{"formula": "Rb2ScSbSe4", "sg": "P2/m, No. 10", "xc": "DFT (PBEsol)", "computed lowest direct bandgap [eV]": 1.335}
{"formula": "Y7Pt2S2", "sg": "Imm2, No. 44", "xc": "DFT (r2SCAN)", "imaginary part of the interband dielectric function at 3 eV": 6.7, "imaginary part of the interband dielectric function at 5 eV": 7.8}